When rhombohedral RhFeSr2O6 (R-3) (at 300 K) is calculated with r2SCAN+U, the heat-carrier mean free path (median) is 2.6 nm, the median heat-carrier speed is 2.4 km s⁻¹ and the thermal-conductivity-weighted median phonon lifetime is 1.1 ps.